At the r²SCAN level, scheelite-type YVO4 shows a cell volume of 283.2 Å³ and a number of atoms in the cell of 24.
At the GGA-PBE level, Ag [No. 191] shows a cell volume V of 54.53 Å³ and a number of atoms in the cell of 3.
According to r²SCAN, TiNbN2 [No. 123] has a unit-cell volume (4 atoms) of 40.64 Å³.
At the SCAN level, Ga5P2As2Sb [No. 44] shows a cell volume V (20 atoms) of 455.6 Å³.
At the r2SCAN+rVV10 level, Be3Ge2SiAs6 [No. 43] shows a volume of the unit cell (96 atoms) of 1855 Å³.
According to HSE, Li2CrO3 [No. 70] has a unit cell volume of 794.9 Å³ and a number of formula units Z of 16.
At the r²SCAN level, TiAl2 [No. 62] shows a volume of the unit cell of 190.2 Å³ and a number of formula units Z of 4.
At the HSE level, BaAu2SnS4 [No. 23] shows a volume of the unit cell (Z = 2) of 435.6 Å³ and a volume per atom of 27.22 Å³.
At the r²SCAN level, LuAl2GaO6 [No. 146] shows a volume of the unit cell (hexagonal axes) of 298.3 Å³ and a number of formula units Z of 3.
At the r²SCAN level, NaNpS2 [No. 166] shows a unit cell volume (hexagonal axes) of 290.0 Å³ and a number of atoms in the cell of 12.
According to HSE, BaNiZnGe2 [No. 22] has a volume of the conventional unit cell of 405.4 Å³ and a number of atoms in the cell of 20.
At the r2SCAN+rVV10 level, 2H-WSe2 [No. 194] shows a cell volume V (Z = 2) of 124.0 Å³.